{"compound": "LuYN2", "space_group": "No. 164", "system": "at 12 GPa", "method": "HSE06", "remark": "doubtful", "imaginary part of the refractive index at 589 nm": 0.968}